First-principles data

* YAgSe2 (R-3m): r2SCAN conventional cell volume (hexagonal axes, Z = 3) 289.8 Å³, volume per atom 24.15 Å³
* CdHgTe2 (No. 160): HISS conventional cell volume (hexagonal axes) 832.0 Å³, number of atoms in the cell 24, volume per atom 34.67 Å³
* Ca2Pt4Ge3As (No. 115): r2SCAN unit cell volume (Z = 1) 190.2 Å³
* In2Ga3P4Sb (No. 8): PBEsol volume of the unit cell 472.0 Å³, number of atoms in the cell 20, volume per atom 23.60 Å³